Simulation summary

- ScNiAl4 (space group Cmcm): DFT-r2SCAN (remark: metallic, and in good metals electrons carry most of the heat) Pugh's ratio B/G 1.66, longitudinal acoustic velocity 7.27 km s⁻¹, S-wave velocity VS 4.20 km s⁻¹, average sound speed v_avg 4.67 km s⁻¹, Debye temperature 551 K, minimum lattice contribution to the thermal conductivity 1.4 W m⁻¹ K⁻¹
- AuBa4In3 (space group P4/mmm): DFT-r2SCAN (remark: metallic, and in good metals electrons carry most of the heat) Pugh's ratio B/G 1.78, longitudinal acoustic velocity 2.69 km s⁻¹, S-wave velocity VS 1.52 km s⁻¹, average sound speed v_avg 1.69 km s⁻¹, Debye temperature 151 K, minimum lattice contribution to the thermal conductivity 0.29 W m⁻¹ K⁻¹
- Th2CCl3 (space group C2/m): r²SCAN+rVV10 Pugh's ratio B/G 1.84, longitudinal acoustic velocity 3.20 km s⁻¹, S-wave velocity VS 1.80 km s⁻¹, average sound speed v_avg 2.00 km s⁻¹, Debye temperature 202 K, minimum lattice contribution to the thermal conductivity 0.44 W m⁻¹ K⁻¹
- Mo2O7Zn (space group P21): DFT-r2SCAN Pugh's ratio B/G 0.76, longitudinal acoustic velocity 2.18 km s⁻¹, S-wave velocity VS 1.51 km s⁻¹, average sound speed v_avg 1.64 km s⁻¹, Debye temperature 198 K, minimum lattice contribution to the thermal conductivity 0.48 W m⁻¹ K⁻¹
- ZrMoO4 (space group I41/amd): r²SCAN+U Pugh's ratio B/G 1.92, longitudinal acoustic velocity 8.33 km s⁻¹, S-wave velocity VS 4.62 km s⁻¹, average sound speed v_avg 5.14 km s⁻¹, Debye temperature 699 K, minimum lattice contribution to the thermal conductivity 2.0 W m⁻¹ K⁻¹
- C2ReU (space group Pnma): DFT-r2SCAN (remark: metallic, and in good metals electrons carry most of the heat) Pugh's ratio B/G 1.92, longitudinal acoustic velocity 5.59 km s⁻¹, S-wave velocity VS 3.10 km s⁻¹, average sound speed v_avg 3.45 km s⁻¹, Debye temperature 445 K, minimum lattice contribution to the thermal conductivity 1.2 W m⁻¹ K⁻¹
- Ca2YSbO6 (space group R3): DFT-r2SCAN Pugh's ratio B/G 1.98, longitudinal acoustic velocity 7.07 km s⁻¹, S-wave velocity VS 3.89 km s⁻¹, average sound speed v_avg 4.33 km s⁻¹, Debye temperature 542 K, minimum lattice contribution to the thermal conductivity 1.5 W m⁻¹ K⁻¹
- Co2Ga5Y4 (space group P2/m): DFT-r2SCAN (remark: metallic, and in good metals electrons carry most of the heat) Pugh's ratio B/G 2.37, longitudinal acoustic velocity 4.36 km s⁻¹, S-wave velocity VS 2.27 km s⁻¹, average sound speed v_avg 2.54 km s⁻¹, Debye temperature 277 K, minimum lattice contribution to the thermal conductivity 0.67 W m⁻¹ K⁻¹
- Ge10Ho5Os4 (space group P4/mbm): DFT-r2SCAN (remark: metallic, and in good metals electrons carry most of the heat) Pugh's ratio B/G 2.44, longitudinal acoustic velocity 4.33 km s⁻¹, S-wave velocity VS 2.23 km s⁻¹, average sound speed v_avg 2.50 km s⁻¹, Debye temperature 278 K, minimum lattice contribution to the thermal conductivity 0.69 W m⁻¹ K⁻¹
- C10H12O3 (space group P21): r²SCAN+rVV10 Pugh's ratio B/G 2.66, longitudinal acoustic velocity 4.15 km s⁻¹, S-wave velocity VS 2.08 km s⁻¹, average sound speed v_avg 2.33 km s⁻¹, Debye temperature 341 K, minimum lattice contribution to the thermal conductivity 1.1 W m⁻¹ K⁻¹
- F5RbS (space group Pnma): DFT-r2SCAN Pugh's ratio B/G 2.42, longitudinal acoustic velocity 2.81 km s⁻¹, S-wave velocity VS 1.45 km s⁻¹, average sound speed v_avg 1.63 km s⁻¹, Debye temperature 191 K, minimum lattice contribution to the thermal conductivity 0.49 W m⁻¹ K⁻¹
- C14 Co2Mg (space group P63/mmc): DFT-r2SCAN (remark: metallic, and in good metals electrons carry most of the heat) Pugh's ratio B/G 2.25, longitudinal acoustic velocity 5.73 km s⁻¹, S-wave velocity VS 3.03 km s⁻¹, average sound speed v_avg 3.38 km s⁻¹, Debye temperature 426 K, minimum lattice contribution to the thermal conductivity 1.2 W m⁻¹ K⁻¹
- C2H10N2Nd2O16S4 (space group P-1): r²SCAN+rVV10 Pugh's ratio B/G 2.20, longitudinal acoustic velocity 4.81 km s⁻¹, S-wave velocity VS 2.56 km s⁻¹, average sound speed v_avg 2.86 km s⁻¹, Debye temperature 392 K, minimum lattice contribution to the thermal conductivity 1.2 W m⁻¹ K⁻¹
- La4Sn5Ge2 (space group P2/m): DFT-r2SCAN (remark: metallic, and in good metals electrons carry most of the heat) Pugh's ratio B/G 1.95, longitudinal acoustic velocity 3.87 km s⁻¹, S-wave velocity VS 2.14 km s⁻¹, average sound speed v_avg 2.38 km s⁻¹, Debye temperature 232 K, minimum lattice contribution to the thermal conductivity 0.48 W m⁻¹ K⁻¹
- Nb4C2SbP (space group P-6m2): DFT-r2SCAN (remark: metallic, and in good metals electrons carry most of the heat) Pugh's ratio B/G 1.86, longitudinal acoustic velocity 6.72 km s⁻¹, S-wave velocity VS 3.76 km s⁻¹, average sound speed v_avg 4.19 km s⁻¹, Debye temperature 508 K, minimum lattice contribution to the thermal conductivity 1.3 W m⁻¹ K⁻¹
- Au5Pd6Zr (space group Cmmm): DFT-r2SCAN (remark: metallic, and in good metals electrons carry most of the heat) Pugh's ratio B/G 3.48, longitudinal acoustic velocity 4.02 km s⁻¹, S-wave velocity VS 1.83 km s⁻¹, average sound speed v_avg 2.06 km s⁻¹, Debye temperature 242 K, minimum lattice contribution to the thermal conductivity 0.66 W m⁻¹ K⁻¹
- NbPd4Cu (space group C2/m): DFT-r2SCAN (remark: metallic, and in good metals electrons carry most of the heat) Pugh's ratio B/G 2.99, longitudinal acoustic velocity 5.01 km s⁻¹, S-wave velocity VS 2.41 km s⁻¹, average sound speed v_avg 2.71 km s⁻¹, Debye temperature 329 K, minimum lattice contribution to the thermal conductivity 0.91 W m⁻¹ K⁻¹
- AsLiSr (space group Pnma): DFT-r2SCAN Pugh's ratio B/G 1.43, longitudinal acoustic velocity 4.47 km s⁻¹, S-wave velocity VS 2.69 km s⁻¹, average sound speed v_avg 2.97 km s⁻¹, Debye temperature 310 K, minimum lattice contribution to the thermal conductivity 0.67 W m⁻¹ K⁻¹
- SbTe3Y4 (space group I4/mmm): r²SCAN+rVV10 (remark: metallic, and in good metals electrons carry most of the heat) Pugh's ratio B/G 2.08, longitudinal acoustic velocity 4.24 km s⁻¹, S-wave velocity VS 2.30 km s⁻¹, average sound speed v_avg 2.56 km s⁻¹, Debye temperature 248 K, minimum lattice contribution to the thermal conductivity 0.52 W m⁻¹ K⁻¹
- GdP2Ru2 (space group I4/mmm): DFT-r2SCAN (remark: metallic, and in good metals electrons carry most of the heat) Pugh's ratio B/G 1.54, longitudinal acoustic velocity 5.83 km s⁻¹, S-wave velocity VS 3.44 km s⁻¹, average sound speed v_avg 3.81 km s⁻¹, Debye temperature 453 K, minimum lattice contribution to the thermal conductivity 1.1 W m⁻¹ K⁻¹
- Mn4MoZn (space group F-43m): DFT-r2SCAN (remark: metallic, and in good metals electrons carry most of the heat) Pugh's ratio B/G 1.48, longitudinal acoustic velocity 5.35 km s⁻¹, S-wave velocity VS 3.19 km s⁻¹, average sound speed v_avg 3.53 km s⁻¹, Debye temperature 449 K, minimum lattice contribution to the thermal conductivity 1.2 W m⁻¹ K⁻¹
- Al3CrRu4 (space group P4/mmm): DFT-r2SCAN (remark: metallic, and in good metals electrons carry most of the heat) Pugh's ratio B/G 1.79, longitudinal acoustic velocity 6.81 km s⁻¹, S-wave velocity VS 3.86 km s⁻¹, average sound speed v_avg 4.29 km s⁻¹, Debye temperature 540 K, minimum lattice contribution to the thermal conductivity 1.4 W m⁻¹ K⁻¹
- AlPt4Sc2Si (space group Amm2): DFT-r2SCAN (remark: metallic, and in good metals electrons carry most of the heat) Pugh's ratio B/G 2.60, longitudinal acoustic velocity 4.73 km s⁻¹, S-wave velocity VS 2.38 km s⁻¹, average sound speed v_avg 2.67 km s⁻¹, Debye temperature 315 K, minimum lattice contribution to the thermal conductivity 0.83 W m⁻¹ K⁻¹
- Fe2MgO4 (space group Fd-3m): r²SCAN+U Pugh's ratio B/G 2.35, longitudinal acoustic velocity 7.89 km s⁻¹, S-wave velocity VS 4.11 km s⁻¹, average sound speed v_avg 4.60 km s⁻¹, Debye temperature 619 K, minimum lattice contribution to the thermal conductivity 1.8 W m⁻¹ K⁻¹
- Ag2MgGaTe4 (space group I-4): r²SCAN+rVV10 (remark: metallic, and in good metals electrons carry most of the heat) Pugh's ratio B/G 5.69, longitudinal acoustic velocity 3.20 km s⁻¹, S-wave velocity VS 1.21 km s⁻¹, average sound speed v_avg 1.37 km s⁻¹, Debye temperature 130 K, minimum lattice contribution to the thermal conductivity 0.32 W m⁻¹ K⁻¹
- S5Tb2Zr (space group Pnma): DFT-r2SCAN Pugh's ratio B/G 1.87, longitudinal acoustic velocity 5.20 km s⁻¹, S-wave velocity VS 2.91 km s⁻¹, average sound speed v_avg 3.24 km s⁻¹, Debye temperature 352 K, minimum lattice contribution to the thermal conductivity 0.82 W m⁻¹ K⁻¹
- O6Sr2WY (space group P21/c): r²SCAN+U Pugh's ratio B/G 2.18, longitudinal acoustic velocity 5.99 km s⁻¹, S-wave velocity VS 3.20 km s⁻¹, average sound speed v_avg 3.57 km s⁻¹, Debye temperature 441 K, minimum lattice contribution to the thermal conductivity 1.2 W m⁻¹ K⁻¹
- C8H14O8 (space group P-1): r²SCAN+rVV10 Pugh's ratio B/G 1.86, longitudinal acoustic velocity 4.35 km s⁻¹, S-wave velocity VS 2.44 km s⁻¹, average sound speed v_avg 2.71 km s⁻¹, Debye temperature 400 K, minimum lattice contribution to the thermal conductivity 1.3 W m⁻¹ K⁻¹
- Ca3Ni8In (space group R3m): DFT-r2SCAN (remark: metallic, and in good metals electrons carry most of the heat) Pugh's ratio B/G 2.24, longitudinal acoustic velocity 5.19 km s⁻¹, S-wave velocity VS 2.75 km s⁻¹, average sound speed v_avg 3.07 km s⁻¹, Debye temperature 374 K, minimum lattice contribution to the thermal conductivity 1.0 W m⁻¹ K⁻¹
- Sr4TiRuO8 (space group Cmmm): DFT-r2SCAN Pugh's ratio B/G 1.99, longitudinal acoustic velocity 6.41 km s⁻¹, S-wave velocity VS 3.52 km s⁻¹, average sound speed v_avg 3.92 km s⁻¹, Debye temperature 488 K, minimum lattice contribution to the thermal conductivity 1.3 W m⁻¹ K⁻¹
- BaCuMgSn2 (space group I-4m2): DFT-r2SCAN (remark: metallic, and in good metals electrons carry most of the heat) Pugh's ratio B/G 1.69, longitudinal acoustic velocity 3.87 km s⁻¹, S-wave velocity VS 2.22 km s⁻¹, average sound speed v_avg 2.47 km s⁻¹, Debye temperature 247 K, minimum lattice contribution to the thermal conductivity 0.52 W m⁻¹ K⁻¹
- Ag3RhSc4 (space group P4/mmm): DFT-r2SCAN (remark: metallic, and in good metals electrons carry most of the heat) Pugh's ratio B/G 3.40, longitudinal acoustic velocity 4.59 km s⁻¹, S-wave velocity VS 2.11 km s⁻¹, average sound speed v_avg 2.38 km s⁻¹, Debye temperature 265 K, minimum lattice contribution to the thermal conductivity 0.69 W m⁻¹ K⁻¹